First-principles data

tetragonal Mn$_3$Rh$_4$Sb (manganese rhodium antimonide) (I4/mmm, #139) by r²SCAN -> modulus of the Mn atomic spin moment with SO coupling 3.97 μ_B, modulus of the Rh atomic spin moment with SO coupling 0.54 μ_B, net spin moment with SOC 14.09 μB per formula unit